Computed values

HfZrO4 (space group Pmn21), +3% uniaxial strain along [100], other dimensions held | r2SCAN | energy relative to the unstrained cell: 8.958 meV/atom | uniaxial stress, positive in tension: 9.145 GPa
ZnSn₂F₆ (space group P2₁/c, monoclinic) | r2SCAN | elastic constant (C11): 34.1 GPa | elastic constant (C12): 9.2 GPa | elastic constant (C13): 5.3 GPa | elastic constant (C22): 18.4 GPa | elastic constant (C23): 8.0 GPa | elastic constant (C33): 14.1 GPa
RbAgNiCl6 (space group P312) | r2SCAN+U+rVV10 | mean electron effective mass: 13.00 electron masses
Pb(SeH)I (space group P6₃mc, hexagonal) | r2SCAN+rVV10 | distance to the next valence band: 0.00 eV